We ran LDA on rhombohedral Zr<sub>2</sub>Si<sub>3</sub>C<sub>4</sub>Ge in R3m and found that its unit cell volume (hexagonal axes) is 403.8 Å³ and its number of formula units Z is 3. When triclinic GePb<sub>2</sub>Si<sub>2</sub>C<sub>4</sub>Sn in P1 is calculated with PBEsol, the unit cell volume (10 atoms) is 160.4 Å³. We ran r²SCAN on rhombohedral CsTaF<sub>6</sub> in R-3m and found that its unit cell volume (hexagonal axes, Z = 3) is 456.2 Å³ and its volume per atom is 19.01 Å³. When AcGaSi in Cmcm is calculated with r²SCAN, the unit cell volume is 588.0 Å³ and the number of formula units Z is 8.